First-principles data

hexagonal Ba8Zn7Pd(CO3)8F16 (P-6) was studied in r2SCAN, where its volume of the conventional unit cell equals 805.1 Å³ and its number of formula units Z equals 1. Within r2SCAN, orthorhombic iron monoaluminide (Cmmm) is found to have a volume of the unit cell of 153.1 Å³ and a number of formula units Z of 6. monoclinic lithium metaborate (C2) was studied in r2SCANh, where its unit-cell volume equals 147.2 Å³, its number of atoms in the cell equals 16 and its volume per atom equals 9.200 Å³. cubic Rb2ZnMnCl6 (Fm-3m) was studied in r2SCAN+U+rVV10, where its cell volume V (40 atoms) equals 979.6 Å³. Within r2SCAN, cubic Rb2LiPuF6 (Fm-3m) is found to have a cell volume V of 657.2 Å³ and a number of formula units Z of 4. Within PBEsol, tetragonal TmBi2O4Br (P4/mmm) is found to have a volume of the unit cell of 134.6 Å³ and a number of formula units Z of 1. monoclinic Pb5O8 (C2/m) was studied in r2SCANh, where its unit cell volume (Z = 2) equals 437.1 Å³ and its volume per atom equals 16.81 Å³. Within r2SCAN, Cu4Co8Sn3Si (R-3m) (remark: doubtful) is found to have a cell volume V (hexagonal axes) of 596.2 Å³ and a number of formula units Z of 3. Within B3LYP, orthorhombic LiAl(CN2)2 (Pbcn) is found to have a cell volume (Z = 4) of 324.5 Å³. Within r2SCAN, LiNb3P4 (R3m) is found to have a unit cell volume (hexagonal axes) of 394.6 Å³ and a number of formula units Z of 3. Within HSE06, tetragonal Y5Zn (P4/mmm) is found to have a volume of the unit cell (6 atoms) of 182.5 Å³ and a volume per atom of 30.41 Å³. MgZnSe2 (R3m) was studied in PET-MAD-S 1.6+D3(BJ) (machine-learned potential), where its conventional cell volume (hexagonal axes) equals 577.4 Å³, its number of formula units Z equals 6 and its volume per atom equals 24.06 Å³. In6SbAs2P3 (P31m) was studied in r2SCAN, where its unit-cell volume (Z = 1) equals 337.1 Å³ and its volume per atom equals 28.09 Å³. orthorhombic molybdenum(VI) oxide (Ama2) was studied in SevenNet-0+D3(BJ) (machine-learned potential), where its volume of the unit cell (16 atoms) equals 249.6 Å³ and its volume per atom equals 15.60 Å³. Heusler TiCo2Sn was studied in PBEsol, where its conventional cell volume (Z = 4) equals 216.4 Å³. Within BLYP, orthorhombic molybdenum tribromide (Pmmn) (remark: it relaxed far from the starting structure) is found to have a volume of the unit cell (Z = 4) of 1717 Å³ and a volume per atom of 107.3 Å³.